{"formula": "ordered PbBr0.5Cl1.5", "sg": "P3m1, no. 156", "xc": "r2SCAN shifted to the HSE06 gap+SOC", "long-wavelength refractive index": 2.12, "ε_inf": 4.50, "index of refraction at 589 nm": 2.23, "Δn(λ → ∞)": 0.130, "birefringence at 589 nm": 0.151, "Abbe number Vd": 14}
{"formula": "Ge2Ta2O8(SO4)", "sg": "Cc, no. 9", "xc": "r2SCAN shifted to the HSE06 gap", "long-wavelength refractive index": 1.72, "ε_inf": 2.96, "index of refraction at 589 nm": 1.75, "Δn(λ → ∞)": 0.031, "birefringence at 589 nm": 0.034, "Abbe number Vd": 40}
{"formula": "C12H10Cl2N2", "sg": "P-1, no. 2", "xc": "r2SCAN+rVV10 shifted to the HSE06 gap", "long-wavelength refractive index": 1.86, "ε_inf": 3.46, "index of refraction at 589 nm": 1.93, "Δn(λ → ∞)": 0.559, "birefringence at 589 nm": 0.667, "Abbe number Vd": 16}
{"formula": "K2Pb(SeO4)2", "sg": "R-3m, no. 166", "xc": "r2SCAN shifted to the HSE06 gap", "long-wavelength refractive index": 1.79, "ε_inf": 3.21, "index of refraction at 589 nm": 1.82, "Δn(λ → ∞)": 0.004, "birefringence at 589 nm": 0.002, "Abbe number Vd": 41}
{"formula": "RbEu2I5", "sg": "P21/c, no. 14", "xc": "r2SCAN+rVV10 shifted to the HSE06 gap", "long-wavelength refractive index": 1.92, "ε_inf": 3.69, "index of refraction at 589 nm": 1.97, "Δn(λ → ∞)": 0.002, "birefringence at 589 nm": 0.004, "Abbe number Vd": 27}
{"formula": "BaBiO2I", "sg": "Cmcm, no. 63", "xc": "r2SCAN shifted to the HSE06 gap+SOC", "long-wavelength refractive index": 2.11, "ε_inf": 4.45, "index of refraction at 589 nm": 2.19, "Δn(λ → ∞)": 0.125, "birefringence at 589 nm": 0.139, "Abbe number Vd": 20}
{"formula": "K3MnH5", "sg": "I4/mcm, no. 140", "xc": "r2SCAN shifted to the HSE06 gap", "long-wavelength refractive index": 1.65, "ε_inf": 2.73, "index of refraction at 589 nm": 1.70, "Δn(λ → ∞)": 0.005, "birefringence at 589 nm": 0.001, "Abbe number Vd": 20}
{"formula": "PdThTe2", "sg": "P3m1", "xc": "r2SCAN+rVV10 shifted to the HSE06 gap", "long-wavelength refractive index": 3.06, "ε_inf": 9.35, "index of refraction at 589 nm": 3.78, "Δn(λ → ∞)": 0.291, "birefringence at 589 nm": 0.252, "direct optical absorption onset E_onset at 1 μm⁻¹ [eV]": 1.88}
{"formula": "ordered RbI0.6Br0.4", "sg": "C2/m, no. 12", "xc": "r2SCAN+rVV10 shifted to the HSE06 gap", "long-wavelength refractive index": 1.67, "ε_inf": 2.78, "index of refraction at 589 nm": 1.70, "Δn(λ → ∞)": 0.002, "birefringence at 589 nm": 0.003, "Abbe number Vd": 30}
{"formula": "RbSmP4O12", "sg": "C2/c, no. 15", "xc": "r2SCAN shifted to the HSE06 gap", "long-wavelength refractive index": 1.60, "ε_inf": 2.58, "index of refraction at 589 nm": 1.62, "Δn(λ → ∞)": 0.026, "birefringence at 589 nm": 0.027, "Abbe number Vd": 79}
{"formula": "Ba3SrTa2O9", "sg": "P63/mmc, no. 194", "xc": "r2SCAN shifted to the HSE06 gap", "long-wavelength refractive index": 1.92, "ε_inf": 3.69, "index of refraction at 589 nm": 1.95, "Δn(λ → ∞)": 0.050, "birefringence at 589 nm": 0.054, "Abbe number Vd": 40}
{"formula": "CaGe2NbO7", "sg": "C2, no. 5", "xc": "r2SCAN shifted to the HSE06 gap", "long-wavelength refractive index": 1.91, "ε_inf": 3.65, "index of refraction at 589 nm": 2.18, "Δn(λ → ∞)": 0.040, "birefringence at 589 nm": 0.302, "direct optical absorption onset E_onset at 1 μm⁻¹ [eV]": 2.21}
{"formula": "Ba4B8TeO19", "sg": "Cc, no. 9", "xc": "r2SCAN shifted to the HSE06 gap", "long-wavelength refractive index": 1.75, "ε_inf": 3.05, "index of refraction at 589 nm": 1.76, "Δn(λ → ∞)": 0.038, "birefringence at 589 nm": 0.039, "Abbe number Vd": 65}
{"formula": "C14H14N4O6", "sg": "P-1, no. 2", "xc": "r2SCAN+rVV10 shifted to the HSE06 gap", "long-wavelength refractive index": 1.78, "ε_inf": 3.18, "index of refraction at 589 nm": 1.83, "Δn(λ → ∞)": 0.397, "birefringence at 589 nm": 0.446, "Abbe number Vd": 19}
{"formula": "Li3MnCl6", "sg": "P21/c, no. 14", "xc": "r2SCAN+U shifted to the HSE06 gap", "long-wavelength refractive index": 1.88, "ε_inf": 3.53, "index of refraction at 589 nm": 2.03, "Δn(λ → ∞)": 0.244, "birefringence at 589 nm": 0.392, "direct optical absorption onset E_onset at 1 μm⁻¹ [eV]": 2.60}
{"formula": "NaCe2TaO6", "sg": "P21/c, no. 14", "xc": "r2SCAN+U shifted to the HSE06 gap", "long-wavelength refractive index": 1.96, "ε_inf": 3.83, "index of refraction at 589 nm": 1.99, "Δn(λ → ∞)": 0.046, "birefringence at 589 nm": 0.048, "Abbe number Vd": 44}
{"formula": "scheelite-type holmium orthovanadate", "xc": "r2SCAN shifted to the HSE06 gap", "long-wavelength refractive index": 2.17, "ε_inf": 4.72, "index of refraction at 589 nm": 2.24, "Δn(λ → ∞)": 0.120, "birefringence at 589 nm": 0.134, "Abbe number Vd": 25}
{"formula": "C7H10N2O2", "sg": "P-1, no. 2", "xc": "r2SCAN+rVV10 shifted to the HSE06 gap", "long-wavelength refractive index": 1.71, "ε_inf": 2.92, "index of refraction at 589 nm": 1.75, "Δn(λ → ∞)": 0.379, "birefringence at 589 nm": 0.430, "Abbe number Vd": 27}
{"formula": "KTl2SbCl6", "sg": "R3, no. 146", "xc": "r2SCAN+rVV10 shifted to the HSE06 gap", "long-wavelength refractive index": 1.96, "ε_inf": 3.83, "index of refraction at 589 nm": 2.03, "Δn(λ → ∞)": 0.043, "birefringence at 589 nm": 0.047, "Abbe number Vd": 19}
{"formula": "CaCoSnO4", "sg": "Imma, no. 74", "xc": "r2SCAN+U shifted to the HSE06 gap", "long-wavelength refractive index": 1.89, "ε_inf": 3.56, "index of refraction at 589 nm": 1.92, "Δn(λ → ∞)": 0.035, "birefringence at 589 nm": 0.037, "Abbe number Vd": 33}
{"formula": "KAsO2 (potassium arsenite)", "sg": "Pbcm, no. 57", "xc": "r2SCAN shifted to the HSE06 gap", "long-wavelength refractive index": 1.76, "ε_inf": 3.09, "index of refraction at 589 nm": 1.79, "Δn(λ → ∞)": 0.119, "birefringence at 589 nm": 0.134, "Abbe number Vd": 31}
{"formula": "NaTlZrCl6", "sg": "P-31c, no. 163", "xc": "r2SCAN+rVV10 shifted to the HSE06 gap", "long-wavelength refractive index": 1.84, "ε_inf": 3.37, "index of refraction at 589 nm": 1.89, "Δn(λ → ∞)": 0.009, "birefringence at 589 nm": 0.013, "Abbe number Vd": 20}
{"formula": "C7H6N4Zn", "sg": "C2/c, no. 15", "xc": "r2SCAN+rVV10 shifted to the HSE06 gap", "long-wavelength refractive index": 1.67, "ε_inf": 2.78, "index of refraction at 589 nm": 1.70, "Δn(λ → ∞)": 0.174, "birefringence at 589 nm": 0.190, "Abbe number Vd": 32}
{"formula": "alpha-PbBiVO5", "xc": "r2SCAN shifted to the HSE06 gap", "long-wavelength refractive index": 2.19, "ε_inf": 4.81, "index of refraction at 589 nm": 2.27, "Δn(λ → ∞)": 0.064, "birefringence at 589 nm": 0.076, "Abbe number Vd": 21}
{"formula": "Li4Ba2SrP4", "sg": "Immm, no. 71", "xc": "r2SCAN shifted to the HSE06 gap", "long-wavelength refractive index": 2.75, "ε_inf": 7.57, "index of refraction at 589 nm": 3.10, "Δn(λ → ∞)": 0.055, "birefringence at 589 nm": 0.221, "direct optical absorption onset E_onset at 1 μm⁻¹ [eV]": 1.79}
{"formula": "C6H2N6O2", "sg": "P21/c, no. 14", "xc": "r2SCAN+rVV10 shifted to the HSE06 gap", "long-wavelength refractive index": 1.88, "ε_inf": 3.52, "index of refraction at 589 nm": 1.94, "Δn(λ → ∞)": 0.344, "birefringence at 589 nm": 0.375, "Abbe number Vd": 19}
{"formula": "cubic indium oxide", "xc": "r2SCAN shifted to the HSE06 gap", "long-wavelength refractive index": 1.99, "ε_inf": 3.96, "index of refraction at 589 nm": 2.05, "direct optical absorption onset E_onset at 1 μm⁻¹ [eV]": 3.35, "theoretical optical absorption onset relative to Eg [eV]": 0.76, "direct optical absorption onset E_onset at 10 μm⁻¹ [eV]": 3.87, "experimental value": "refractive index 1.95 (at 1250 nm), electronic permittivity 4.08 (single crystal)"}
{"formula": "alpha-strontium metatantalate", "xc": "r2SCAN shifted to the HSE06 gap", "long-wavelength refractive index": 2.05, "ε_inf": 4.22, "index of refraction at 589 nm": 2.10, "Δn(λ → ∞)": 0.091, "birefringence at 589 nm": 0.108, "Abbe number Vd": 31}
{"formula": "Rb2TcBr4F2", "sg": "C2/m, no. 12", "xc": "r2SCAN+rVV10 shifted to the HSE06 gap", "long-wavelength refractive index": 1.86, "ε_inf": 3.47, "index of refraction at 589 nm": 1.94, "Δn(λ → ∞)": 0.251, "birefringence at 589 nm": 0.328, "Abbe number Vd": 13}
{"formula": "Rb2NaUBr6", "sg": "P21/c", "xc": "r2SCAN+U shifted to the HSE06 gap", "long-wavelength refractive index": 1.74, "ε_inf": 3.04, "index of refraction at 589 nm": 1.79, "Δn(λ → ∞)": 0.004, "birefringence at 589 nm": 0.004, "Abbe number Vd": 18}
{"formula": "Cu3NbTe3Se", "sg": "R3m, no. 160", "xc": "r2SCAN+rVV10 shifted to the HSE06 gap", "long-wavelength refractive index": 3.04, "ε_inf": 9.25, "index of refraction at 589 nm": 3.71, "Δn(λ → ∞)": 0.104, "birefringence at 589 nm": 0.163, "direct optical absorption onset E_onset at 1 μm⁻¹ [eV]": 2.23}
{"formula": "K2Cu2Cl7", "sg": "P-1, no. 2", "xc": "r2SCAN+rVV10 shifted to the HSE06 gap", "long-wavelength refractive index": 2.99, "ε_inf": 8.95, "index of refraction at 589 nm": 1.37, "Δn(λ → ∞)": 2.136, "birefringence at 589 nm": 0.743, "direct optical absorption onset E_onset at 1 μm⁻¹ [eV]": 0.84}